Computed values

- ZrHSI in R3m: r²SCAN+rVV10 layer thickness between outermost nuclei 3.67 Å, layer strain when freed 0.2 %, layer spacing in the crystal 6.86 Å, shortest contact between layers 3.83 Å
- In2MnSe2S2 in R3m, #160: r²SCAN+rVV10 layer thickness between outermost nuclei 9.71 Å, layer spacing in the crystal 12.24 Å, shortest contact between layers 3.10 Å